DFT results

At the DFT (LDA) level, Fe2CoNi (P4/mmm) shows a magnetic moment of 8.15 μB per formula unit.
At the DFT (r2SCAN) level, Ba5Mg4Au4 intermetallic (#12) (remark: the magnetic order is undecided) shows a net magnetisation of 0.77 μB per formula unit.
At the DFT (r2SCAN) level, Na2Au3Ge (R-3m) shows a magnetic moment of 0.00 μB/formula unit.
According to DFT-PBEsol, Ni2Cu2Zn intermetallic (#166) (remark: another spin order may be lower) has a M_tot per f.u. of 0.74 μ_B.
According to r2SCAN+SOC, cubic Al3Pu has a magnetic moment of 0.00 μB per formula unit.
At the r2SCAN+rVV10 level, Hg3SiSe2F6 (#164) shows a net magnetisation of 0.00 μB per formula unit.
According to r2SCAN+rVV10, Zn3PBr3 (#6) has a magnetic moment of 0.00 μB per formula unit.
At the DFT (r2SCAN) level, breyite (CaSiO3) shows a magnetic moment of 0.00 μB per formula unit.
At the DFT (r2SCAN) level, Ca2OsGaO6 (calcium osmium gallium oxide) (#225) (remark: not the ground state) shows a total spin moment of 3.0 μB per formula unit.
At the DFT (r2SCAN) level, Ti4WC4 (titanium tungsten carbide) (#87) shows a M_tot per f.u. of 0.00 μ_B.
At the r2SCAN+rVV10 level, La2Ce2O7 (Fd-3m) shows a total magnetic moment of 0.00 μB per formula unit.
According to DFT (r2SCAN), Y2ZnSe4 (Fd-3m) has a total spin moment per formula unit of 0.00 μB.
According to DFT (r2SCAN), Rb2BaTa2O7 (rubidium barium tantalum oxide) (#139) has a net magnetic moment of 0.00 μB per formula unit.
According to LDA+SOC, RbMoSO6 (P312) has a magnetic moment of 0.11 μB/formula unit.
At the HSE03 level, ErNiAl (P-62m) (remark: other calculations of this phase find no net moment) shows a total magnetic moment of 3.14 μB per formula unit.
At the DFT (r2SCAN) level, LaTiAg6 intermetallic (#160) (remark: the magnetic order is undecided) shows a total magnetic moment per formula unit of 0.00 μB.
At the WC level, NpNi2Si2 (neptunium nickel silicide) (#139) shows a total magnetic moment per formula unit of 0.00 μB.
According to DFT (r2SCAN), TaCo7P2 (I4/mmm) has a net magnetisation of 0.00 μB per formula unit.
According to DFT (LDA), Co5Pt6 intermetallic (#71) (remark: another spin order may be lower) has a total magnetic moment of 10.98 μB per formula unit.
At the DFT (r2SCAN) level, HfVFe intermetallic (#74) shows a net moment of 0.49 μB/formula unit.
At the DFT-PBEsol level, Ni6Si2B (P-62m) shows a magnetic moment of 0.00 μB/formula unit.
According to HISS, ScMnGe (scandium manganese germanide) (#62) (remark: not the ground state) has a magnetic moment per formula unit of 3.95 μB.
At the DFT-PBE level, K3Cu4Se4 (P2/m) shows a net moment per formula unit of 0.00 μB.
At the r2SCAN+rVV10 level, Mn2Co3Al intermetallic (#65) shows a magnetic moment of 8.08 μB/formula unit.